Calculated properties

## YIn2Te2S2 [Cm]
PET-OMAD-S (machine-learned potential) results
cell volume V: 383.6 Å³
number of formula units Z: 2